Computed values

compound, symmetry, theory, remark, result
cadmium silicon phosphide, "I-42d, No. 122", DFT (PBEsol), -, volume of the conventional unit cell (16 atoms) 334.5 Å³
Y₂Co₅P₂, "P4/mmm, No. 123", SevenNet-0 (machine-learned potential), -, unit cell volume (9 atoms) 126.8 Å³; volume per atom 14.09 Å³
In5PBi2Sb2, R3m, MACE-MPA-0 (machine-learned potential), -, conventional cell volume (hexagonal axes) 1057 Å³; number of formula units Z 3; volume per atom 35.22 Å³
monoclinic AgCNS, -, DFT-LDA, doubtful: it relaxed to a cell whose proportions differ from the given one's by over 8%, unit cell volume 498.0 Å³; number of formula units Z 8
Pb2HfSnO6, I4mm, rev-vdW-DF2, -, unit cell volume (Z = 2) 285.1 Å³; volume per atom 14.25 Å³
Pd₆AgAl₂, "Fmmm, No. 69", hybrid DFT (HSE06), -, unit-cell volume 535.2 Å³; number of atoms in the cell 36
Zr8W, I4/mmm, DFT (r2SCAN), -, volume of the conventional unit cell 399.6 Å³; number of atoms in the cell 18
IrPt, "P4/mmm, No. 123", r2SCAN+rVV10, -, unit-cell volume (Z = 1) 29.19 Å³
TlGaSeTe, "R3m, No. 160", MACE-MPA-0+D3(BJ) (machine-learned potential), doubtful: it relaxed to a cell whose proportions differ from the given one's by over 8%, "unit cell volume (hexagonal axes, 12 atoms) 342.8 Å³"
SnSi4C5, I-4, PBE+D3, -, cell volume 228.0 Å³; number of atoms in the cell 20
Hf₂IrAl₈, "P4/mmm, No. 123", PET-OMat-S (machine-learned potential), -, unit cell volume (Z = 1) 188.5 Å³; volume per atom 17.13 Å³
Ta₄SbC₂As, "P-6m2, No. 187", DFT (PBEsol), -, conventional cell volume 117.5 Å³; number of formula units Z 1
La2SeF2Cl2, R-3m, vdW-DF2, -, "conventional cell volume (hexagonal axes, 21 atoms) 512.4 Å³; volume per atom 24.40 Å³"
BaAg₂Se₂, "I4/mmm, No. 139", DFT (PBE), -, unit cell volume 253.9 Å³; number of formula units Z 2
AgAl₂Te₃I, "Cm, No. 8", r2SCAN+rVV10, -, volume of the unit cell (14 atoms) 459.3 Å³
B20 PtAl, "P2₁3, No. 198", optB86b-vdW, -, volume of the unit cell 117.3 Å³; number of atoms in the cell 8; volume per atom 14.66 Å³